Calculated properties

ordered K₂Te₀.₂₅Se₀.₇₅ [Pm3̄m, no. 221] / DFT (PBEsol) / ε∞ (isotropic average) 3.418 / mean coefficient of linear thermal expansion at T = 300 K 27.93 ppm/°C / Grüneisen coefficient at a temperature of 300 K 1.318 / constant-pressure heat capacity (Cp) at 300 K 75.75 J/(mol K) / S(298.15 K) 136.26 J/(mol K) / static refractive index n(0) averaged over directions 1.849